First-principles data

| Formula | Space group | Functional | Result |
|---|---|---|---|
| Al₃Se₄ | R3̄m | rev-vdW-DF2 | volume of the unit cell (hexagonal axes) 447.4 Å³; number of formula units Z 3; volume per atom 21.31 Å³ |
| AuPd₂Al₄ | Cmmm | r2SCAN | conventional cell volume 222.5 Å³; number of formula units Z 2; volume per atom 15.89 Å³ |
| Ga₇AlAs₈ | F4̄3m | r²SCAN+rVV10 | conventional cell volume (64 atoms) 1442 Å³ |
| half-Heusler ScPtSb | - | HSE06 | volume of the unit cell 254.4 Å³; number of atoms in the cell 12 |